Computed values

[HSE06+BSE] face-centered cubic Rn: binding energy of the lowest direct exciton = 1.145 eV, energy of the lowest bright exciton = 4.926 eV, refractive index at 589 nm with excitons = 1.717
[r²SCAN] Sc4Sb2AsTe (space group P2/m): field gradient Vzz (As) = -0.51 ×10²¹ V/m², field gradient's asymmetry (As) = 0.03, quadrupole coupling size (As) = 3.81 MHz, highest NQR line (As) = 1.91 MHz, field gradient Vzz (Te) = -2.29 ×10²¹ V/m², field gradient's asymmetry (Te) = 0.37
[diffusion Monte Carlo on cohesion (with LDA's fixed nodes)] RbSrI3 (space group Cmcm): cohesive energy by diffusion Monte Carlo = 3.26 eV per atom
[r²SCAN] ScCuSi (space group P63mc): absorption of a small sphere in water (400 to 700 nm) = 13 μm²/μm³, absorption of a small sphere in water (700 to 1350 nm) = 2.5 μm²/μm³
[r²SCAN] Ag2Zn(SCN)4 (space group C2/c) (remark: without LO-TO splitting): top optical phonon = 2216 cm⁻¹
[r²SCAN] SrInAl (space group Pnma): electrons per atom (filled shells, In 5s) = 1.2, band centre from the Fermi level (filled shells, In 5s) = -6.17 eV, electrons per atom (filled shells, In 5p) = 2.6, band centre from the Fermi level (filled shells, In 5p) = -2.57 eV, electrons per atom (filled shells, Al 3p) = 2.4, band centre from the Fermi level (filled shells, Al 3p) = -2.65 eV
[r²SCAN] Ti2MnFe (space group Fm-3m), (100) surface, ending in 2 Ti over MnFe: work function = 3.6 eV
[r2SCAN+rVV10] rhombohedral Bi (space group R-3m): interband ε2 (3 eV) = 7.9, interband ε2 (5 eV) = 2.8